DFT results

1. Y2RhSn (P4/mmm, tetragonal): r²SCAN energy above the convex hull 107 meV per atom, cohesive energy Ec 5.03 eV per atom, electronic DOS g(EF) 0.54 per eV per atom, γ_band 5.08 mJ/(mol K²), crystal density 7.11 g/cc, SOC-corrected formation energy -0.789 eV per atom